Simulation summary

1. V<sub>8</sub>O<sub>7</sub>F<sub>2</sub> (P-3m1, trigonal), element: V: r2SCAN+U+V (U and V by linear response) r2SCAN+U+V max. site moment 2.31 μB
2. VTcCl6 (P-31c), element: V: r2SCAN+U+V (U and V by linear response) r2SCAN+U+V max. site moment 2.50 μB